## CuSnTa$_{6}$ in #200
DFT-PBEsol results
unit-cell volume: 138.3 Å³
number of atoms in the cell: 8

## LiVS3 in Cm
optB88-vdW results
unit-cell volume: 217.9 Å³
number of formula units Z: 2

## Ta4Re3Ir in Pmmm
DFT-r2SCAN results
unit-cell volume (Z = 1): 129.3 Å³

## Be$_{2}$Zr in #191
DFT-r2SCAN results
unit-cell volume: 40.95 Å³
number of atoms in the cell: 3

## KNa$_{2}$Sb in #160
OFR2 results
unit-cell volume (hexagonal axes, 12 atoms): 441.1 Å³

## AgBaFeLaO$_{5}$ in #47
r2SCAN+U results
unit-cell volume: 127.2 Å³
number of atoms in the cell: 9

## CsTe$_{2}$Ti in #15
DFT-r2SCAN results
unit-cell volume (Z = 4): 684.9 Å³

## HgNaSbSe$_{4}$ in #82
DFT-PBEsol results
unit-cell volume (14 atoms): 448.8 Å³